First-principles data

| compound | functional | remark | result |
|---|---|---|---|
| rhombohedral MoS2(0001)/CdBr2(0001) [4H polytype] heterointerface | r2SCAN+rVV10 with HSE06 band edges | - | VBO (MoS2 relative to CdBr2) 2.37 eV; CBO (MoS2 relative to CdBr2) -0.11 eV |
| AgGaTe2(101)/Sb2S3(100) heterointerface | r2SCAN+rVV10 with HSE06 band edges | - | VBO (AgGaTe2 relative to Sb2S3) 0.796 eV; CBO (AgGaTe2 relative to Sb2S3) 0.0694 eV |
| Fm-3m ZrO2(111) on R-3m NaScO2(0001) | r2SCAN+rVV10 with HSE06 band edges | - | VBO (ZrO2 relative to NaScO2) -3.88 eV; CBO (ZrO2 relative to NaScO2) -4.67 eV |
| trigonal La2O3(0001)/La2O2S(0001) heterointerface | r2SCAN+rVV10 with HSE06 band edges | - | VBO (La2O3 relative to La2O2S) -0.707 eV; CBO (La2O3 relative to La2O2S) 0.484 eV |
| MgCN2(01-12)/SnS2(0001) heterointerface | r2SCAN+rVV10 with HSE06 band edges | - | VBO (MgCN2 relative to SnS2) 1.12 eV; CBO (MgCN2 relative to SnS2) 3.86 eV |
| Si(111)/Pb3O4(110) heterointerface | r2SCAN+rVV10 with HSE06 band edges | - | VBO (Si relative to Pb3O4) 0.20 eV |
| P-3m1 La2O2S(0001) on I41/amd YPO4(100) | r2SCAN+rVV10 with HSE06 band edges | - | VBO (La2O2S relative to YPO4) 2.13 eV; CBO (La2O2S relative to YPO4) -1.65 eV |
| P-4m2 InGaP2(100) [zincblende (110)] on P4/nmm BaZrN2(001) | r2SCAN+rVV10 with HSE06 band edges | - | VBO (InGaP2 relative to BaZrN2) -0.656 eV; CBO (InGaP2 relative to BaZrN2) -0.859 eV |
| R-3m KErS2(10-14) on Cmcm SnSe(111) | r2SCAN+rVV10 with HSE06 band edges | 4f levels left out | VBO (KErS2 relative to SnSe) -1.43 eV; CBO (KErS2 relative to SnSe) 1.28 eV |
| SnO(001)/Sr2Ge(001) heterointerface | r2SCAN+rVV10 with HSE06 band edges | - | VBO (SnO relative to Sr2Ge) -0.42 eV; CBO (SnO relative to Sr2Ge) -0.96 eV |
| P63/mmc CuAlO2(10-10) on P42/mnm TiO2(100) | r2SCAN+rVV10 with HSE06 band edges | - | VBO (CuAlO2 relative to TiO2) 1.46 eV; CBO (CuAlO2 relative to TiO2) 1.58 eV |
| Sr3P4(110)/BaCu2O2(001) heterointerface | r2SCAN+rVV10 with HSE06 band edges | - | VBO (Sr3P4 relative to BaCu2O2) 1.00 eV; CBO (Sr3P4 relative to BaCu2O2) -0.0818 eV |
| P63mc ZnS(10-10) [4H polytype] on P63/mmc Zr2N2S(10-10) | r2SCAN+rVV10 with HSE06 band edges | - | VBO (ZnS relative to Zr2N2S) -0.58 eV; CBO (ZnS relative to Zr2N2S) 1.43 eV |
| rhombohedral MoS2(0001)/Y2Si2O7(110) heterointerface | r2SCAN+rVV10 with HSE06 band edges | - | VBO (MoS2 relative to Y2Si2O7) 2.02 eV; CBO (MoS2 relative to Y2Si2O7) -3.19 eV |
| Bi2Al4O9(010)/OsSb2(010) heterointerface, coincidence cell 3 | r2SCAN+rVV10 with HSE06 band edges | - | VBO (Bi2Al4O9 relative to OsSb2) -2.17 eV; CBO (Bi2Al4O9 relative to OsSb2) 0.803 eV |
| hexagonal ZnS(0001)A [4H polytype]/Li2Te(111) heterointerface | r2SCAN+rVV10 with HSE06 band edges | - | VBO (ZnS relative to Li2Te) -1.66 eV; CBO (ZnS relative to Li2Te) -1.14 eV |
| AlAs(110)/MgGeAs2(110) heterointerface | HSE06 | not checked against measurements | VBO (AlAs relative to MgGeAs2) -0.23 eV; CBO (AlAs relative to MgGeAs2) 0.22 eV |
| MgO2H2(0001)/ZnSe(110) heterointerface | r2SCAN+rVV10 with HSE06 band edges | - | VBO (MgO2H2 relative to ZnSe) 0.494 eV; CBO (MgO2H2 relative to ZnSe) 4.70 eV |
| AlGaAs2(112) [zincblende (110)]/Si3Ge(112) [diamond structure (110)] heterointerface | r2SCAN+rVV10 with dielectric-dependent hybrid r2SCAN band edges | not checked against measurements | VBO (AlGaAs2 relative to Si3Ge) -0.53 eV; CBO (AlGaAs2 relative to Si3Ge) 0.53 eV |
| InGaP2(112) [zincblende (110)]/Ga2AsP(100) [zincblende (110)] heterointerface, coincidence cell 3 | HSE06 | not checked against measurements | VBO (InGaP2 relative to Ga2AsP) -0.15 eV; CBO (InGaP2 relative to Ga2AsP) -0.12 eV |
| ZnTe(100)/InGaAs2(001) [zincblende (100)] heterointerface, coincidence cell 4 | r2SCAN+rVV10 with HSE06 band edges | - | VBO (ZnTe relative to InGaAs2) -0.589 eV; CBO (ZnTe relative to InGaAs2) 0.886 eV |
| InBO3(10-14)/cubic C(100) heterointerface | r2SCAN+rVV10 with HSE06 band edges | - | VBO (InBO3 relative to C) -2.34 eV; CBO (InBO3 relative to C) -2.88 eV |
| SrO(100)/cubic CuI(100) heterointerface | r2SCAN+rVV10 with HSE06 band edges | - | VBO (SrO relative to CuI) -1.98 eV; CBO (SrO relative to CuI) 0.238 eV |
| LaOF(101)/SnSe(100) (Pnma) heterointerface | r2SCAN+rVV10 with HSE06 band edges | - | VBO (LaOF relative to SnSe) -2.90 eV; CBO (LaOF relative to SnSe) 2.51 eV |